Simulation summary

Crystal & Symmetry & Method & Cell volume [Å³] & Number of atoms in the cell \\
\hline
simple cubic germanium & - & DFT (LDA) & 19.04 & 1 \\
La2O2Te & I4/mmm & r²SCAN+D3 & 221.1 & 10 \\